First-principles data

r²SCAN run on Sn4Ge7Pb (P3m1, no. 156) finished: conventional cell volume (12 atoms) = 339.8 Å³
r²SCAN+rVV10+SOC run on Mg2Hg4STe5 (P3m1, no. 156) finished: conventional cell volume = 387.9 Å³, number of atoms in the cell = 12, volume per atom = 32.32 Å³
GGA-PBEsol run on Ba2GeO4 (P21/m) finished: conventional cell volume (Z = 2) = 246.7 Å³, volume per atom = 17.62 Å³
PET-MAD-S 1.6 (machine-learned potential) run on cubic barium dichloride finished: conventional cell volume = 395.4 Å³, number of atoms in the cell = 12, volume per atom = 32.95 Å³
HSE06 run on KYSiSe4 (P21) finished: conventional cell volume = 400.0 Å³, number of atoms in the cell = 14
r²SCAN run on NbNiAl2 (P4/mmm, no. 123) finished: conventional cell volume = 56.60 Å³, number of formula units Z = 1, volume per atom = 14.15 Å³
GGA-PBE run on titanium orthosilicate (TiSiO4) (I41md, no. 109) finished: conventional cell volume (24 atoms) = 225.0 Å³
r²SCAN run on ScPtSi (Pnma, no. 62) finished: conventional cell volume (12 atoms) = 198.8 Å³
r²SCAN run on Fe3Al2Si (P-3m1, no. 164) finished: conventional cell volume (Z = 1) = 66.10 Å³
GGA-PBE run on OsPAs (Pmn21, no. 31) finished: conventional cell volume = 97.02 Å³, number of atoms in the cell = 6
r²SCAN run on Ba7Hf(BO3)6 (R-3, no. 148) finished: conventional cell volume (hexagonal axes, 96 atoms) = 1447 Å³
r²SCAN+rVV10 run on KInGe4Se9S (C2, no. 5) finished: conventional cell volume = 1132 Å³, number of formula units Z = 2, volume per atom = 35.37 Å³